First-principles data

## K3Ce3PaSe8 [R-3m]
r²SCAN+rVV10 results
sizes of spin moments (with spin-orbit coupling, Ce): 1.00 μB
sizes of spin moments (with spin-orbit coupling, Pa): 0.88 μB
net spin moment (with spin-orbit coupling): 2.04 μB per formula unit

## K3Cm(AsO4)2 [P21/m]
r2SCAN results
sizes of spin moments (with spin-orbit coupling, Cm): 6.23 μB